Computed values

DFT (r2SCAN) predicts that the Mössbauer signal from 193Ir nuclei in Mg₂Ir₅PtB₂ [P4/mbm, tetragonal] has an average isomer shift relative to Ir metal of -0.34 mm/s.